First-principles data

Task: estimate the DFT-r2SCAN result for In2 O6 Sn1 Zn1 (R3, no. 146).
Answer: energy above the ground-state hull 40 meV per atom, atomization energy per atom 4.43 eV atom⁻¹, ρ_calc 7.02 g/cc and formation energy E_f calculated with spin–orbit coupling (SOC) -1.769 eV atom⁻¹